DFT results

In₃P₂Sb (I4/mmm); r2SCAN-L; volume of the unit cell (12 atoms): 283.2 Å³
La₄MgTi₃O₁₂ (P1̄); DFT (r2SCAN); volume of the unit cell: 246.4 Å³; number of atoms in the cell: 20
MnS2 (R-3m); rVV10; volume of the unit cell (hexagonal axes, Z = 3): 178.3 Å³; volume per atom: 19.81 Å³
Yb4Ni6Al23 (C2/m); DFT (r2SCAN); volume of the unit cell: 1060 Å³; number of atoms in the cell: 66